| formula | space group | case | theory | result |
|---|---|---|---|---|
| BaO | F-43m | - | r2SCAN meta-GGA | average volume per atom 26.0 Å3/atom |
| Ag(111) on a Si-terminated A15-structured Mo3Si(110) substrate | - | - | r2SCAN+rVV10 | reversible work per unit area to separate the interface into two free surfaces 2.36 J/m^2; work of adhesion (limited to the metal's work of cohesion) 2.36 J/m^2; contact angle (CA) 25 deg; film–substrate separation 1.97 angstrom |
| Bi3Sb3S4Te5 | P1 | Mg_{Bi} (next to 3 S and 3 Te), site fraction 1/6 | PET-OMat-S+D3(BJ) (machine-learned potential) | substitutional energy -1.51 eV |
| Tl2Ag2CdF6 | C2/m | - | HSE06 hybrid DFT | computed band-gap energy 3.78 eV |
| BaGaSiH | P3m1 | - | HSE06 hybrid DFT | computed minimum direct band gap 1.54 eV; computed Eg^SOC 0.99 eV |
| TlTbTe2 | R-3m | T = 300 K | r2SCAN+rVV10 | a-axis lattice thermal conductivity of a single 100 nm grain 1.1 W/m·K; κL along b in a single 100 nm grain 1.1 W/m·K; intragrain lattice thermal conductivity along c for a grain size of 100 nm 0.78 W/m·K |
| CrMn4Co10Ga5 | R-3m | - | r2SCAN meta-GGA | Cr 3d projected DOS at the Fermi level (states/eV per Cr atom) 1.14; Mn 3d projected DOS at the Fermi level (states/eV per Mn atom) 0.44; Co 3d projected DOS at the Fermi level (states/eV per Co atom) 0.57; Ga 4s projected DOS at the Fermi level (states/eV per Ga atom) 0.022; Ga 4p projected DOS at the Fermi level (states/eV per Ga atom) 0.14 |
| Ba2RuN2 | I4/mmm | - | PBEsol+DMFT | long-time d-shell moment in the paramagnet (maximum over sites) 0.041 μ_B; largest instantaneous d-shell magnetic moment 1.332 μ_B |